Simulation summary

| Crystal | Symmetry | System | Functional | net spin moment [μB per atom] |
|---|---|---|---|---|
| monoclinic CdSiO<sub>3</sub> | - | - | r2SCAN+rVV10 | 0.00 |
| Cu<sub>5</sub>MgO<sub>8</sub> | I-4m2 | - | r2SCAN+U | 0.00 |
| Li<sub>3</sub>MnO<sub>4</sub> | Pnma | - | r2SCAN+U | 0.00 |
| PbF<sub>2</sub> | P-62m | - | r2SCAN meta-GGA | 0.00 |
| Co<sub>2</sub>ZnGa | I4/mmm | - | r2SCAN meta-GGA | 0.00 |
| MgZn<sub>6</sub>Mn<sub>12</sub>O<sub>24</sub> | P1 | - | r2SCAN+U | 0.00 |
| Cr<sub>2</sub>Se<sub>2</sub>ClI | Pmm2 | - | r2SCAN+SOC | 1.00 |
| Y<sub>2</sub>Mn<sub>2</sub>Ga<sub>2</sub>C | C2/m | - | HSE06 hybrid DFT | 1.03 |
| Fe5Co6Ga | Cmmm | +2.25% shear strain between [001] and [010] | WC | 1.91 |
| MnPt4Pd3 | I4/mmm | - | r2SCAN-L | 0.67 |
| HfTi<sub>2</sub>GaC | P4/mmm | - | r2SCAN meta-GGA | 0.18 |
| Ca<sub>2</sub>IrO<sub>4</sub> | I4<sub>1</sub>/acd | - | r2SCAN meta-GGA | 0.14 |
| Pt<sub>3</sub>Ni<sub>2</sub>In | P4/mmm | at the lattice parameters of Pt<sub>3</sub>Ni<sub>2</sub>Au | DFT (PBEsol) | 0.29 |
| Co<sub>2</sub>Pt<sub>2</sub>PdNi | P4mm | -0.75% isotropic strain within the (001) plane | PBEsol+SOC | 0.89 |
| CoPd6Pt | C2/m | - | r2SCAN meta-GGA | 0.56 |
| CaCo<sub>2</sub>P<sub>2</sub> | I4/mmm | - | r2SCAN meta-GGA | 0.28 |
| Sc2Te3 | R-3m | - | HSE06 hybrid DFT | 0.00 |
| Zr<sub>2</sub>Cr<sub>2</sub>CN<sub>3</sub> | Imm2 | ferromagnetic order | vdW-DF-C09 | 0.11 |
| Fe<sub>3</sub>Ni | Cmmm | - | DFT (PBEsol) | 1.89 |
| Ce<sub>6</sub>PaO<sub>12</sub> | R-3 | - | r2SCAN+U | 0.26 |
| La<sub>3</sub>AgO | Cmcm | - | r2SCAN+rVV10 | 0.00 |
| Bi<sub>2</sub>VAlO<sub>6</sub> | P4/mmm | - | r2SCAN meta-GGA | 0.19 |
| Fe<sub>7</sub>Al | I4/mmm | - | DFT-LDA | 1.54 |
| NiCr<sub>2</sub>SnO<sub>6</sub> | R3 | +0.75% isotropic strain within the (11-20) plane | DFT (PBEsol) | 0.40 |